| compound | space group | system | theory | surface ionization energy [eV] |
|---|---|---|---|---|
| Ge₃Sb₄O₁₂ (100) | No. 220 | a half layer of Ge termination above 2 O, from the bulk band edges | DFT (r2SCAN) | 6.65 |
| Na4MgWO6 | P-1 | (001) surface | r2SCAN+rVV10 | 3.94 |